Simulation summary

With r2SCAN + spin-orbit coupling, we obtain for HfZr3Co8 [R3m] a μ₀M_spin of 0.57 T.

Calculations on tetragonal VNi<sub>7</sub>Sb<sub>2</sub>As<sub>2</sub> [I4/mmm] with r2SCAN + spin-orbit coupling yield a μ₀M_spin of 0.05 T.

With r2SCAN + spin-orbit coupling, we obtain for tetragonal CrPt<sub>2</sub>Cu [P4/mmm] a μ₀M_spin of 0.69 T.

With r2SCAN + spin-orbit coupling, we obtain for tetragonal Ta<sub>4</sub>MnFe<sub>3</sub> [P4/mmm] a μ₀M_spin of 0.29 T.